Calculated properties

Ga5In3P2As6 (R3m) by r2SCAN+rVV10 => cell volume V (hexagonal axes) 1149 Å³, number of formula units Z 3